* V2Rh3 in Immm: r2SCAN unit-cell volume 135.4 Å³, number of formula units Z 2